{"formula": "Au2Cu2Hf", "sg": "R-3m, no. 166", "xc": "r²SCAN", "distance to the convex hull [meV per atom]": 81, "E_coh [eV atom⁻¹]": 4.49, "N(E_F) [per eV per atom]": 0.45, "Sommerfeld constant without mass enhancement [mJ/(mol K²)]": 5.35, "volumetric mass density [g/cc]": 15.01, "formation energy E_f calculated with spin–orbit coupling (SOC) [eV atom⁻¹]": -0.314}
{"formula": "Ga4RhFeSc2", "sg": "Amm2, no. 38", "xc": "r²SCAN", "distance to the convex hull [meV per atom]": 93, "E_coh [eV atom⁻¹]": 4.29, "N(E_F) [per eV per atom]": 0.40, "Sommerfeld constant without mass enhancement [mJ/(mol K²)]": 7.60, "volumetric mass density [g/cc]": 6.72}
{"formula": "Cr7C3", "sg": "Pnma, no. 62", "xc": "r²SCAN", "distance to the convex hull [meV per atom]": 76, "E_coh [eV atom⁻¹]": 4.65, "N(E_F) [per eV per atom]": 0.66, "Sommerfeld constant without mass enhancement [mJ/(mol K²)]": 15.7, "volumetric mass density [g/cc]": 7.06, "measured": "Cr7C3 (phase not stated): density 6.92 g/cm³ (X-ray density); Cr7C3 (trigonal, P31c): cohesive energy 5.35 eV per atom (atomization energy from thermochemical data at 298 K)"}
{"formula": "Sn6AgNi", "sg": "R-3, no. 148", "xc": "r²SCAN", "distance to the convex hull [meV per atom]": 153, "E_coh [eV atom⁻¹]": 3.29, "N(E_F) [per eV per atom]": 0.41, "Sommerfeld constant without mass enhancement [mJ/(mol K²)]": 7.76, "volumetric mass density [g/cc]": 7.54, "formation energy E_f calculated with spin–orbit coupling (SOC) [eV atom⁻¹]": 0.103}
{"formula": "Zn12Ag3Mn", "sg": "P4/mmm, no. 123", "xc": "r²SCAN", "distance to the convex hull [meV per atom]": 33, "E_coh [eV atom⁻¹]": 1.87, "N(E_F) [per eV per atom]": 0.27, "Sommerfeld constant without mass enhancement [mJ/(mol K²)]": 10.1, "volumetric mass density [g/cc]": 8.29}
{"formula": "La5PSe4", "sg": "I4/mmm", "xc": "r2SCAN+rVV10", "distance to the convex hull [meV per atom]": 15, "E_coh [eV atom⁻¹]": 5.76, "N(E_F) [per eV per atom]": 0.53, "Sommerfeld constant without mass enhancement [mJ/(mol K²)]": 12.5, "volumetric mass density [g/cc]": 6.18}
{"formula": "PdNb2Hf2", "sg": "I4/mmm, no. 139", "xc": "r²SCAN", "distance to the convex hull [meV per atom]": 0.0, "E_coh [eV atom⁻¹]": 6.26, "N(E_F) [per eV per atom]": 0.81, "Sommerfeld constant without mass enhancement [mJ/(mol K²)]": 9.60, "volumetric mass density [g/cc]": 11.56, "formation energy E_f calculated with spin–orbit coupling (SOC) [eV atom⁻¹]": -0.326}
{"formula": "Al2Y4La", "sg": "R-3m, no. 166", "xc": "r²SCAN", "distance to the convex hull [meV per atom]": 64, "E_coh [eV atom⁻¹]": 4.17, "N(E_F) [per eV per atom]": 0.77, "Sommerfeld constant without mass enhancement [mJ/(mol K²)]": 12.74, "volumetric mass density [g/cc]": 4.57}
{"formula": "Rh2CoSc6", "sg": "Fmmm, no. 69", "xc": "r²SCAN", "distance to the convex hull [meV per atom]": 45, "E_coh [eV atom⁻¹]": 4.94, "N(E_F) [per eV per atom]": 0.66, "Sommerfeld constant without mass enhancement [mJ/(mol K²)]": 13.95, "volumetric mass density [g/cc]": 5.05}
{"formula": "Zn6Mg5Sr3", "sg": "Immm, no. 71", "xc": "r²SCAN", "distance to the convex hull [meV per atom]": 25, "E_coh [eV atom⁻¹]": 1.79, "N(E_F) [per eV per atom]": 0.43, "Sommerfeld constant without mass enhancement [mJ/(mol K²)]": 14.1, "volumetric mass density [g/cc]": 3.88}
{"formula": "Ce2TaIr4Si3", "sg": "P-4m2", "xc": "r²SCAN", "distance to the convex hull [meV per atom]": 0.0, "E_coh [eV atom⁻¹]": 6.87, "N(E_F) [per eV per atom]": 0.85, "Sommerfeld constant without mass enhancement [mJ/(mol K²)]": 20.1, "volumetric mass density [g/cc]": 12.31, "formation energy E_f calculated with spin–orbit coupling (SOC) [eV atom⁻¹]": -1.035}
{"formula": "CaCu6As4", "sg": "I4/mmm", "xc": "r²SCAN", "distance to the convex hull [meV per atom]": 17, "E_coh [eV atom⁻¹]": 3.61, "N(E_F) [per eV per atom]": 0.30, "Sommerfeld constant without mass enhancement [mJ/(mol K²)]": 7.8, "volumetric mass density [g/cc]": 6.70}